DFT results

perovskite YGaO<sub>3</sub> in Pnma, holes
functional: r²SCAN+SOC
Seebeck coefficient at 300 K (doping 1e+18 per cm³): 720 μV/K
Seebeck coefficient at 300 K (doping 1e+19 per cm³): 523 μV/K
Seebeck coefficient at 300 K (doping 1e+20 per cm³): 334 μV/K
Seebeck coefficient at 300 K (doping 1e+21 per cm³): 182 μV/K

LaCuZnFeO6 in Pc
functional: r²SCAN+U
electrons per atom (filled shells, Zn 3d): 9.9
band centre from the valence band top (filled shells, Zn 3d): -4.76 eV
electrons per atom (filled shells, Fe 3d): 5.6
band centre from the valence band top (filled shells, Fe 3d): -5.49 eV
electrons per atom (filled shells, O 2p): 4.9
band centre from the valence band top (filled shells, O 2p): -2.62 eV

Ga1 In1 O6 Sc2 in P-3m1
functional: r²SCAN+D3(BJ)
lowest optical phonon at the zone centre (negative if imaginary): 66.83 cm⁻¹
mean electronic relative permittivity: 4.319
long-wavelength refractive index (mean over directions): 2.078
birefringence (extraordinary less ordinary index): -0.067

As1 Ru1 Te1 in P2<sub>1</sub>/c, (001) slab, 5.9 Å slab
functional: r2SCAN
surface energy: 1.02 J/m2

P2 S3 Sc6 Se1 in C2/m
functional: r2SCAN
resistivity times mean free path along worst axis: 25.7 ×10⁻¹⁶ Ω m²

K2SiH2F4 in C2/m
functional: r2SCAN
field gradient Vzz (K): 0.43 ×10²¹ V/m²
field gradient's asymmetry (K): 0.91
quadrupole coupling size (K): 0.627 MHz
highest NQR line (K): 0.354 MHz
field gradient Vzz (Si): -9.34 ×10²¹ V/m²
field gradient's asymmetry (Si): 0.03

As2 Ca1 Mn1 Ru1 in I-4m2
functional: r2SCAN
states at the Fermi level: 0.47 per eV per atom

Ge1 Zr3 in P4<sub>2</sub>/n, at T = 600 K
functional: r2SCAN
frequency below which heat is carried (50%): 51 cm-1
frequency below which heat is carried (90%): 136 cm-1